| compound | symmetry | functional | result |
|---|---|---|---|
| Pd4Zn2AgSn | P4/mmm | PET-OMAD-S (machine-learned potential) | unit cell volume (Z = 1) 121.1 Å³ |
| Zr5Co | Cmmm | GGA-PBEsol | unit cell volume 239.9 Å³; number of atoms in the cell 12 |
| BiInTe | P-3m1 | optB86b-vdW | unit cell volume (12 atoms) 432.5 Å³ |
| Tl2CoVCl6 | Pc | r²SCAN+U+rVV10 | unit cell volume 484.2 Å³; number of formula units Z 2; volume per atom 24.21 Å³ |
| SbSe2 | C2/m | rev-vdW-DF2 | unit cell volume 337.0 Å³; number of atoms in the cell 12 |
| Ru5Pt2Si2Ge2 | P3m1 | MACE-MPA-0 (machine-learned potential) | unit cell volume (Z = 1) 163.8 Å³ |
| BaAg2Ga | R-3m | r²SCAN | unit cell volume (hexagonal axes, Z = 3) 318.7 Å³ |
| L12 TaRh3 | - | r²SCAN | unit cell volume 57.97 Å³; number of atoms in the cell 4; volume per atom 14.49 Å³ |